DFT results

Cs4Cd2GeSiTe8 [Cc], (100) face
functional: r2SCAN+rVV10
surface energy: 0.3 J/m2

orthorhombic barium disilicide, (100) face, top layer Ba, then Si
functional: DFT (r2SCAN)
surface energy: 0.5 J/m2

LiRuO2 [Pnnm], (010) face, top layer a half-occupied layer of O, then LiRu
functional: DFT (r2SCAN)
surface energy: 1.9 J/m2

Tl2Cu3SnO6 [P-3m1], (0001) surface
functional: r2SCAN+U+rVV10
surface energy: 0.3 J/m2

WMo2Si6 [Fmmm], (001) face, 13.6 Å film
functional: hybrid DFT (HSE06)
remark: doubtful: it includes the strain energy of another functional's geometry
surface energy: 2.5 J/m2

B2 TbZn, (110) face, top layer TbZn, then TbZn
functional: DFT (r2SCAN)
surface energy: 1.1 J/m2

La3Th2Si3C [P63/mcm], (30-31) surface
functional: DFT (r2SCAN)
remark: perhaps lowered by a distortion
surface energy: 1.0 J/m2

TbPtIn [P-62m], (30-32) face
functional: DFT (r2SCAN)
surface energy: 1.2 J/m2

rubidium uranate [I4/mmm], (001) face, top layer Rb, then O
functional: DFT (r2SCAN)
surface energy: 0.2 J/m2

CoAuO2 [P63/mmc], (10-11) surface, no spin
functional: DFT (r2SCAN)
remark: may be polar
surface energy: 1.4 J/m2

BaGa2Ge2 [P-3m1], (10-11) face, 6.7 Å film
functional: DFT (LDA)
remark: doubtful: it includes the strain energy of another functional's geometry
surface energy: 0.5 J/m2

Ti2SiC [P63/mmc], (20-21) face
functional: r2SCAN+rVV10
surface energy: 2.4 J/m2

Ag6Cd [R-3], (32-51) face
functional: DFT (r2SCAN)
surface energy: 1.0 J/m2

Ca2Cu [Pnma], (100) face, top layer Cu, then 2 Ca
functional: r2SCAN+rVV10
surface energy: 0.7 J/m2

rock salt neodymium phosphide, (111) face, top layer a half-occupied layer of P, then Nd
functional: DFT (r2SCAN)
surface energy: 1.8 J/m2

Mn2Fe5GaN8 [Cmm2], (203) face
functional: DFT (r2SCAN)
surface energy: 1.7 J/m2

ScTi2O5 [C2/c], (112) face
functional: DFT (r2SCAN)
surface energy: 1.3 J/m2

TiFeRuSi [F-43m], (111) face, no spin
functional: DFT (r2SCAN)
remark: may be polar
surface energy: 3.3 J/m2

HfZrO [Pmn21], (021) face
functional: DFT (r2SCAN)
surface energy: 1.9 J/m2

K2InGaSn4 [P212121], (001) face
functional: r2SCAN+rVV10
surface energy: 0.6 J/m2

defect chalcopyrite zinc aluminum selenide, (101) face
functional: r2SCAN+rVV10
surface energy: 0.8 J/m2

La4310 [Cmce], (001) face, top layer a half-occupied layer of O, then O
functional: DFT (r2SCAN)
surface energy: 1.3 J/m2

L21 Fe2TaGa, (110) face
functional: DFT (r2SCAN)
surface energy: 2.2 J/m2

CsLuCdTe3 [Cmcm], (010) surface
functional: DFT (r2SCAN)
remark: may be polar
surface energy: 0.5 J/m2

diphosphorus tetrabromide [P-1], (101) face
functional: r2SCAN+D4
surface energy: 0.1 J/m2

CaY2Se4 [Imma], (110) surface, 8.7 Å film
functional: MS1
remark: doubtful: it includes the strain energy of another functional's geometry
surface energy: 0.4 J/m2

CaMgB14 [Imma], (011) face, top layer CaB2, then 2 B
functional: DFT (r2SCAN)
surface energy: 2.7 J/m2

TiCuSiAs [P4/nmm], (113) face
functional: DFT (r2SCAN)
surface energy: 1.4 J/m2

V5Si3N [P63/mcm], (10-11) face
functional: DFT (r2SCAN)
surface energy: 2.4 J/m2

Ag2HgSiO4 [Fmm2], (010) face
functional: r2SCAN+rVV10
surface energy: 0.6 J/m2

HfGaAl [P4/nmm], (100) surface, 3.8 Å film
functional: hybrid DFT (HSE06)
remark: doubtful: it includes the strain energy of another functional's geometry
surface energy: 1.7 J/m2

BiInS2 [P21/m], (101) face
functional: DFT (r2SCAN)
surface energy: 0.4 J/m2